Calculated properties

## ScZr2Rh2 in Cmcm
r2SCAN meta-GGA results
ΔEf: -0.72 eV per atom